DFT results

Fe6GaGe in P4/mmm was studied in DFT (r2SCAN), where its net moment per formula unit equals 14.91 μB.
Within r²SCANh, Co2P3O10 in P21/m is found to have a total magnetic moment of 0.00 μB per formula unit.
CsAgMoS4 in P4/n was studied in r²SCAN+rVV10, where its net moment equals 0.00 μB/formula unit.
Gd3NbO7 in Ama2 was studied in DFT (r2SCAN) (remark: the magnetic order is undecided), where its total magnetic moment per formula unit equals 0.00 μB.
Within DFT (PBEsol), Ta3V3C in Fd-3m is found to have a magnetic moment of 0.00 μB per formula unit.
CaInBrCl2 in Cmcm was studied in r²SCAN+rVV10, where its total spin moment equals 0.00 μB per formula unit.
AgCu₃Cl₄ in I-42m was studied in HSEsol, where its total spin moment equals 0.00 μB per formula unit.
Within DFT (r2SCAN), tetragonal CsAgCl₂ is found to have a total spin moment of 0.00 μB per formula unit.
Within DFT (PBE), MnZn₂ in P6/mmm is found to have a magnetic moment of 0.00 μB/formula unit.
Within DFT (r2SCAN), rubidium hexafluorohafnate (Rb₂HfF₆) in Cmcm is found to have a total spin moment of 0.00 μB per formula unit.
Within WC, Pt₂PdMn₃ in P3m1 (remark: not the ground state) is found to have a total magnetic moment of 12.12 μB/formula unit.
Within DFT (r2SCAN), Zr₁₀RhSb₅ in I422 is found to have a net moment of 0.00 μB/formula unit.
Within DFT (r2SCAN), Cu3Sn2Sb2 in P-3m1 is found to have a magnetic moment per formula unit of 0.00 μB.
Within r²SCAN+rVV10, potassium hexachlorocadmate (K₄CdCl₆) in R-3c is found to have a total magnetic moment per formula unit of 0.00 μB.
full-Heusler MnCo₂Ge was studied in LAK, where its magnetic moment equals 5.09 μB per formula unit.
Within DFT (r2SCAN), La₅Sn₃C in P6₃/mcm is found to have a total magnetic moment per formula unit of 0.91 μB.
VNiSi in F-43m was studied in DFT (r2SCAN) (remark: another spin order may be lower), where its M_tot per f.u. equals 1.00 Bohr magnetons.
CaAgSeF in P4/nmm was studied in r²SCAN+rVV10, where its total spin moment per formula unit equals 0.00 μB.
Within DFT (LDA), CrTiNbN₃ in P3m1 (remark: another spin order may be lower) is found to have a M_tot per f.u. of 2.11 Bohr magnetons.
cobalt sulfarsenide (CoAsS) in Pmn2₁ was studied in r²SCAN+rVV10, where its magnetic moment per formula unit equals 0.00 μB.
Within r²SCAN+rVV10, KTa3Te3 in P21/m is found to have a magnetic moment of 0.00 μB per formula unit.
Within hybrid DFT (HSE06), CrSn₂TaO₈ in Immm (remark: another spin order may be lower) is found to have a total spin moment per formula unit of 3.0 μB.
VMn₂FeB in Cmcm was studied in DFT (r2SCAN), where its net moment equals 0.00 μB/formula unit.
Within MVS, pyrochlore Lu₂Os₂O₇ (remark: other calculations of this phase find no net moment) is found to have a total spin moment of 4.00 μB per formula unit.
KSnF₅ in Cmcm was studied in DFT (PBE), where its net moment equals 0.00 μB/formula unit.
BeB2C2 in I-42d was studied in DFT (PBE), where its total spin moment equals 0.00 μB/formula unit.
Within DFT (PBE), Na₂MoCl₃Br₃ in R3m (remark: another spin order may be lower) is found to have a total magnetic moment of 2.00 μB per formula unit.
Within r²SCAN+rVV10, Cd2Si2As3P in C2 is found to have a magnetic moment per formula unit of 0.00 μB.
Within DFT (r2SCAN), ZnRu₂O₄ in Fd-3m is found to have a magnetic moment per formula unit of 2.00 μB.
Within DFT (PBEsol), Heusler MnFe2Al in Fm-3m (remark: not the ground state) is found to have a magnetic moment of 2.02 μB/formula unit.
Na₂MgGeO₄ in Pc was studied in hybrid DFT (HSE06), where its M_tot per f.u. equals 0.00 Bohr magnetons.
Y2Fe3Ir in P63/mmc was studied in DFT (r2SCAN), where its magnetic moment per formula unit equals 6.85 μB.